Simulation summary

Task: estimate the r2SCAN+rVV10 result for CsAu (space group P63/mmc).
Answer: unit cell volume 154.9 Å³ and number of atoms in the cell 4